First-principles data

Calculations on orthorhombic palladium(IV) fluoride (PdF4) (Fdd2) (for T = 600 K) with DFT-r2SCAN yield a median MFP of heat-carrying phonons of 7.6 nm, a median speed of heat-carrying phonons of 2.2 km s⁻¹ and a median phonon scattering time for heat-carrying modes of 3.2 ps. With r2SCAN+U, we obtain for triclinic Fe4DyBaO7 (P1) (for T = 300 K) a median MFP of heat-carrying phonons of 8.4 nm, a median speed of heat-carrying phonons of 2.2 km s⁻¹ and a median phonon scattering time for heat-carrying modes of 3.5 ps.